{"compound": "CuNb6V", "space_group": "I4/mmm", "method": "DFT (r2SCAN)", "volume [Å³/atom]": 16.8}
{"compound": "Pm-3m CoGa(110) on P21/c La2SiO5(100)", "method": "r²SCAN+rVV10 with HSE06 band edges", "remark": "this method failed a lab check: a barrier's change between two metals on one substrate", "electron barrier [eV]": 2.85, "hole barrier [eV]": 3.39}
{"compound": "Ca2In3Rh", "space_group": "R-3m", "method": "optB88-vdW", "density of states within about 0.4 eV of the Fermi level [states/eV per atom]": 0.549}
{"compound": "CaGaSb", "space_group": "Pnma", "method": "r²SCAN+rVV10 shifted to the HSE06 gap", "theoretical onset above band gap [eV]": 0.39, "onset of direct absorption at 10 per μm [eV]": 1.45, "direct absorption at 589 nm [per μm]": 37, "efficiency of an ideal solar cell 0.5 μm thick by direct absorption [%]": 8.5}